Calculated properties

We ran r2SCAN meta-GGA on B2 ZnAg and found that its unit cell volume is 31.13 Å³, its number of atoms in the cell is 2 and its volume per atom is 15.56 Å³. When MoV5N6 in P-62m is calculated with r2SCAN meta-GGA, the cell volume V is 105.0 Å³ and the number of formula units Z is 1. We ran SevenNet-l3i5 (machine-learned potential) on Hf2CN in Pmmm and found that its cell volume (Z = 1) is 48.36 Å³. We ran MACE-MPA-0 (machine-learned potential) on niobium iron antimonide half-Heusler and found that its conventional cell volume (Z = 4) is 204.7 Å³. We ran r²SCAN+D3(BJ)-ATM on AuRbCsP in P21/m and found that its cell volume V is 259.6 Å³, its number of atoms in the cell is 8 and its volume per atom is 32.46 Å³. We ran r2SCAN meta-GGA on LaSbO in C2/m and found that its volume of the unit cell (Z = 4) is 285.7 Å³. We ran SevenNet-l3i5+D3(BJ) (machine-learned potential) on Ba2CaB2Se4S2 in P-1 and found that its unit cell volume is 283.8 Å³ and its number of formula units Z is 1. When C2H6S2 in P212121 is calculated with rVV10, the unit-cell volume (Z = 4) is 443.2 Å³. We ran SevenNet-0 (machine-learned potential) on beta-magnesium pyrophosphate in C2/m and found that its volume of the conventional unit cell is 241.9 Å³, its number of atoms in the cell is 22 and its volume per atom is 11.00 Å³. When ZrSiO4 (zirconium silicate) in Pmn21 is calculated with SCAN, the volume of the conventional unit cell is 122.9 Å³, the number of formula units Z is 2 and the volume per atom is 10.24 Å³. When PdK3P2I in Cmmm is calculated with r²SCAN+rVV10, the cell volume is 835.8 Å³ and the number of atoms in the cell is 28. We ran r2SCAN meta-GGA on Sn2Ca6O7F2 in P-3 and found that its unit-cell volume is 312.0 Å³ and its number of atoms in the cell is 17. We ran r2SCAN meta-GGA on CuAlW2O8 in P2/c and found that its unit-cell volume (Z = 2) is 248.9 Å³. When Sr3Ba3Te2Se4 in C2 is calculated with optB88-vdW, the unit cell volume is 858.1 Å³, the number of formula units Z is 2 and the volume per atom is 35.75 Å³. When SnAgLu in P63mc is calculated with DFT (PBE), the volume of the conventional unit cell (Z = 2) is 139.4 Å³. We ran r2SCAN meta-GGA on LaHfNbO5 in Pca21 and found that its unit cell volume is 434.9 Å³ and its number of formula units Z is 4. When Rb2CrO4 (rubidium chromate) in Pnma is calculated with r²SCAN+rVV10, the cell volume (28 atoms) is 501.5 Å³. We ran HSE06 hybrid DFT on Fe2Ge3O8 in P63mc and found that its unit cell volume is 275.3 Å³, its number of atoms in the cell is 26 and its volume per atom is 10.59 Å³. When AlCu2Mo in F-43m is calculated with WC, the unit cell volume is 212.2 Å³ and the number of atoms in the cell is 16. When GdRbO2 in R-3m is calculated with r2SCAN meta-GGA, the conventional cell volume (hexagonal axes) is 212.6 Å³, the number of formula units Z is 3 and the volume per atom is 17.72 Å³. We ran DFT (PBEsol) on AlGa2P2Sb in Cm and found that its unit cell volume (Z = 2) is 272.8 Å³. When Ce4La3O10Te2 in I4mm is calculated with DFT (PBE), the cell volume (Z = 2) is 686.3 Å³. When Pt2NaS3 in R-3m is calculated with r²SCAN0, the cell volume V (hexagonal axes, Z = 6) is 731.8 Å³ and the volume per atom is 20.33 Å³. We ran r²SCAN+rVV10 on GeTe (germanium telluride) in R-3m and found that its cell volume V (hexagonal axes) is 341.6 Å³ and its number of atoms in the cell is 12. When Sb2N2TeSe in P-1 is calculated with BEEF-vdW (remark: doubtful: it relaxed to a cell whose proportions differ from the given one's by over 8%), the unit cell volume (12 atoms) is 452.8 Å³ and the volume per atom is 37.73 Å³. When Ga2Li in Pmma is calculated with r2SCAN meta-GGA, the volume of the conventional unit cell (Z = 2) is 100.9 Å³. When NaBaAlH6 in Pnma is calculated with r2SCAN meta-GGA, the unit cell volume (Z = 4) is 450.4 Å³ and the volume per atom is 12.51 Å³. We ran r²SCAN+D4 on GaS in Fm-3m and found that its conventional cell volume (Z = 4) is 139.8 Å³. We ran r2SCAN meta-GGA on Sn2Ag7Li3 in I4/mmm and found that its volume of the conventional unit cell (Z = 2) is 423.6 Å³. We ran SevenNet-0 (machine-learned potential) on NiCoRu6Mo4 in Cm and found that its volume of the conventional unit cell is 336.7 Å³, its number of formula units Z is 2 and its volume per atom is 14.03 Å³. When Cu2SeBr2 in Pmmm is calculated with r²SCAN+D3(BJ), the unit-cell volume is 131.7 Å³ and the number of atoms in the cell is 5. We ran BLYP on BaZnOS (barium zinc oxysulfide) in Cmcm and found that its cell volume V (16 atoms) is 337.4 Å³.